First-principles data

[DFT-PBEsol] CrFe₂ZnN (P4/mmm, No. 123) (remark: without LO-TO splitting): highest-frequency Γ mode without LO–TO splitting = 617 1/cm
[DFT-r2SCAN] Tl2TcF6 (P-3m1) (remark: without LO-TO splitting): highest-frequency Γ mode without LO–TO splitting = 586 1/cm
[DFT-HSE06] Ag₂Au (I4/mmm, No. 139), +2% biaxial strain parallel to (001) (remark: without LO-TO splitting): highest-frequency Γ mode without LO–TO splitting = 142 1/cm
[DFT-PBEsol] Ag₂AlBO₄ (I4̄, No. 82) (remark: without LO-TO splitting): highest-frequency Γ mode without LO–TO splitting = 893 1/cm
[DFT-PBEsol] V₂O (P3̄m1, No. 164) (remark: without LO-TO splitting): highest-frequency Γ mode without LO–TO splitting = 500 1/cm
[rVV10] WMo3S8 (P-6m2) (remark: without LO-TO splitting): highest-frequency Γ mode without LO–TO splitting = 446 1/cm
[DFT-r2SCAN] Hf₂GeN (P6₃/mmc, No. 194), (0001)-plane biaxial strain: +2.4%, cell clamped out of plane (remark: without LO-TO splitting): highest-frequency Γ mode without LO–TO splitting = 479 1/cm
[DFT-r2SCAN] Ba₂TiMnSe₆ (P3̄m1, No. 164), +1.5% biaxial strain parallel to (0001) (remark: not the ground state; without LO-TO splitting): highest-frequency Γ mode without LO–TO splitting = 301 1/cm
[DFT-HSE06] MoV (Pm3̄m, No. 221) (remark: without LO-TO splitting): highest-frequency Γ mode without LO–TO splitting = 308 1/cm
[DFT-PBEsol] WPtCu (P4/nmm, No. 129) (remark: without LO-TO splitting): highest-frequency Γ mode without LO–TO splitting = 236 1/cm
[DFT-PBEsol] Cd2Zn4S3Se3 (P3m1), +0.5% biaxial strain in the (10-10) plane (remark: without LO-TO splitting): highest-frequency Γ mode without LO–TO splitting = 318 1/cm
[DFT-r2SCAN] NiW₃B₄ (Cm, No. 8), shear strain of +3.6% between the [100] and [010] directions (remark: without LO-TO splitting): highest-frequency Γ mode without LO–TO splitting = 775 1/cm